| formula | symmetry | theory | interband ε2 (0.5 eV) | interband ε2 (0.75 eV) | interband ε2 (1 eV) | interband ε2 (1.25 eV) | interband ε2 (1.5 eV) | interband ε2 (2 eV) |
|---|---|---|---|---|---|---|---|---|
| V2IrC | R3m, rhombohedral | r²SCAN | 54 | 87 | 56 | 37 | 53 | 38 |